Within PET-OMAD-S (machine-learned potential), Pb$_{2}$BiI (R$\bar{3}$m) is found to have a bulk modulus of 30 GPa.